Calculated properties

triclinic C7H12Cl3CuNO (space group P-1) by HSE => calculated band gap 3.37 eV
γ-MoC, +2% (10-10) biaxial strain by HSE => calculated band gap 0.00 eV [measured: unstrained MoC (phase not stated): band gap = 0 eV (a metal, no gap)]
rhombohedral YZnPS (space group R-3m) by HISS => calculated band gap 2.12 eV
hexagonal Na3Eu3AlP4 (space group P63mc) by HSE => calculated band gap 0.88 eV
trigonal LaSnSbO6(11-20) (space group P312), d_slab = 5.3 Å by HSE => calculated band gap 3.99 eV
triclinic Na2PdIrF8 (space group P-1) by r²SCAN => calculated band gap 0.52 eV
tetragonal ordered PtSe0.5S0.5 (space group P4/mmm) by HSE => calculated band gap 0.00 eV
tetragonal SrMgPtGe2 (space group I-4m2), +2.25% (001) biaxial strain by r2SCAN+D3(BJ)-ATM => calculated band gap 0.00 eV
rhombohedral In2BAlAs4 (space group R3m) by GGA-PBEsol => calculated band gap 0.00 eV
trigonal Y3As2Te (space group P-3m1) by r²SCAN => calculated band gap 0.00 eV
AlVO4 (space group F-43m) by evGW0@PBEsol => calculated band gap 7.45 eV
hexagonal ScAuSn (space group P-62m) by BLYP => calculated band gap 0.00 eV
monoclinic V2S5 (space group P21/m), +1% (001) biaxial strain by HSE06+D3(BJ) => calculated band gap 0.51 eV
ZrTiTe4 (space group P2/m), -1% uniaxial strain along [001] by HSE03+SOC => calculated band gap 0.00 eV
orthorhombic Cu3Au3Al2 (space group Immm) by r²SCAN => calculated band gap 0.00 eV
SrInBi (space group Pnma) by HSE => calculated band gap 0.00 eV
monoclinic AlSbTe3 (space group P21/m) by HSE => calculated band gap 0.27 eV
rutile PbO2 by HSEsol => calculated band gap 0.00 eV [measured: optical gap = 1.7 eV (β)]
tetragonal Ca8As5S (space group I-4) by r2SCAN+rVV10 => calculated band gap 0.00 eV
tetragonal SrPdSn2Si (space group I4mm) by r²SCAN => calculated band gap 0.00 eV
monoclinic MgSnP2O8 (space group C2/m) by r2SCAN-L => calculated band gap 3.22 eV
tetragonal MgCo2Al3 (space group P4/mmm), using the MgRu2Al3 cell parameters by HSE => calculated band gap 0.00 eV
tetragonal La8IrPt5 (space group I-4) by r²SCAN => calculated band gap 0.00 eV
orthorhombic HfZr5 (space group Cmmm) by r²SCAN => calculated band gap 0.00 eV